Computed values

Calculations on tetragonal Al2MnTa [No. 99] with DFT-r2SCAN yield a states at the Fermi level per eV per atom of its element (Ta 5d) of 0.66, a states at the Fermi level per eV per atom of its element (Mn 3d) of 0.52 and a states at the Fermi level per eV per atom of its element (Al 3p) of 0.17.

Calculations on tetragonal GePd4Sb3Sr2 [No. 115] with DFT-r2SCAN yield a states at the Fermi level per eV per atom of its element (Sr 4d) of 0.41, a states at the Fermi level per eV per atom of its element (Pd 4d) of 0.36, a states at the Fermi level per eV per atom of its element (Ge 4s) of 0.16, a states at the Fermi level per eV per atom of its element (Ge 4p) of 0.42, a states at the Fermi level per eV per atom of its element (Sb 5s) of 0.054 and a states at the Fermi level per eV per atom of its element (Sb 5p) of 0.63.

With DFT-r2SCAN, we obtain for monoclinic CuFeSb4 [No. 10] a states at the Fermi level per eV per atom of its element (Fe 3d) of 0.76, a states at the Fermi level per eV per atom of its element (Cu 3d) of 0.14, a states at the Fermi level per eV per atom of its element (Sb 5s) of 0.042 and a states at the Fermi level per eV per atom of its element (Sb 5p) of 0.34.

With DFT-r2SCAN, we obtain for monoclinic Au3GaSr3 [No. 12] a states at the Fermi level per eV per atom of its element (Sr 4d) of 0.62, a states at the Fermi level per eV per atom of its element (Au 5d) of 0.067, a states at the Fermi level per eV per atom of its element (Ga 4s) of 0.058 and a states at the Fermi level per eV per atom of its element (Ga 4p) of 1.04.